Simulation summary

compound  space group  system  theory  remark  result
MgZn3Si4As8  P1  -  r2SCAN  -  cell volume per atom 22.0 Å^3/atom
LaPd3B  P4mm  -  r2SCAN  -  ε′(633 nm) -0.56; optical dielectric constant (imaginary part, 633 nm) 19
BaSrHg2Sb2  P-3m1  -  SCAN  doubtful: it includes the strain energy of another functional's geometry  E_f -0.77 eV per atom
monoclinic HfTiN2  C2/m  -  r2SCAN  -  magnetic moment per atom 0.00 μB per atom
CeNbO4I  C2/m  -  r2SCAN  -  occupation n_5d per Ce atom 1.3; E_F-referenced center of mass of the occupied Ce 5d partial DOS -4.51 eV; occupation n_4f per Ce atom 1.0; E_F-referenced center of mass of the occupied Ce 4f partial DOS -1.80 eV; occupation n_4d per Nb atom 2.6; E_F-referenced center of mass of the occupied Nb 4d partial DOS -5.06 eV
WSTe on MoSTe  -  -  r2SCAN+rVV10 with HSE06 band edges  this method failed a lab check: barrier for holes  E_v(MoSTe) - E_v(WSTe) -0.115 eV
monoclinic Sc2Se2S  C2/m  -  r2SCAN  -  energy above hull (E_hull) 8 meV per atom; cohesive energy 5.25 eV per atom; ρ 4.01 g cm⁻³
tetragonal Ba2Ag3AuIn4  P-4m2  -  r2SCAN  -  E_f -0.42 eV per atom
(Ge0.68Ti0.32)O2 glass  -  -  r2SCAN  a learned potential made the glass  static relative permittivity 9.074
orthorhombic CaRhPt  Imma  -  r2SCAN  -  width of the photon-energy range with hyperbolic dispersion 0.00 eV; average interband ε₂ between 800 and 2500 nm 50
triclinic K24Bi7BrCl48  P-1  -  HSEsol  -  computed direct band gap 2.66 eV; bandgap calculated with spin–orbit coupling (SOC) 2.57 eV; ρ 2.77 g cm⁻³; energy relative to the most stable decomposition products 24 meV per atom
hexagonal BaGeSi3O9  P-6c2  O-site vacancy (V(O)), 6k position, fractional coordinates 0.41, 0.26, 0.25, growth optimized for forming this defect  r2SCAN with HSE06 band edges  further charges may be stable  formation energy for E_F in the middle of the band gap 3.14 eV
orthorhombic Mn3Pd  Imm2  -  MACE-MPA-0 (machine-learned potential)  -  cell volume per atom 13.6 Å^3/atom
monoclinic Pr2MgPtO6  P2_1/c  -  r2SCAN shifted to the HSE06 gap  -  n(589 nm) at 52° from c 2.19; refractive index at 589 nm for light polarized along b 2.23; RI at 589 nm (vibration direction 17° from a) 2.23
trigonal Li2ZrF6 (11-20) surface  P-31m  d_slab = 5.0 Å  vdW-DF2  -  computed minimum direct band gap 6.008 eV
tetragonal SrGa2O4  I-42d  -  r2SCAN  -  electron effective mass m* 0.36 m0
triclinic Mg3Fe4V6O24  P-1  -  r2SCANh  -  computed band gap E_g 3.25 eV
Ag8Te2S  C2/m  -  r2SCAN  -  occupation n_4d per Ag atom 9.9; E_F-referenced center of mass of the occupied Ag 4d partial DOS -4.35 eV; occupation n_5s per Te atom 1.9; E_F-referenced center of mass of the occupied Te 5s partial DOS -11.69 eV; occupation n_5p per Te atom 4.7; E_F-referenced center of mass of the occupied Te 5p partial DOS -3.19 eV
monoclinic K2NpPuS4  P2/m  -  r2SCAN+rVV10 shifted to the HSE06 gap  -  computed absorption threshold measured from the band-gap energy 0.14 eV; lowest photon energy with direct absorption coefficient α_dir ≥ 10 μm⁻¹ 1.87 eV; coefficient of direct absorption for 589 nm light 17 per μm; ideal solar cell efficiency η (thickness L = 0.5 μm, direct absorption) 28.1 %
monoclinic K4AgPu3O12  C2/m  -  r2SCAN+U  -  magnetic moment per atom 0.25 μB per atom
trigonal CuAu2BiIn  P3m1  -  PBEsol  -  electronic DOS in a window of about ±0.2 eV centered on the Fermi energy 0.345 states/eV per atom; elastic stiffness coefficient c11 114.9 GPa; elastic stiffness coefficient c12 97.77 GPa; elastic stiffness coefficient c13 74.95 GPa; elastic stiffness coefficient c33 97.11 GPa; elastic stiffness coefficient c44 10.78 GPa
monoclinic PbIn2NpCl8  P2/m  -  r2SCAN+U  -  computed band gap E_g 1.14 eV
MgCd3Te4  P-43m  -  r2SCAN+rVV10  -  E_f -0.64 eV per atom
monoclinic Rb2MgP2Se6  P2_1/c  -  r2SCAN+rVV10  -  E_f -0.88 eV per atom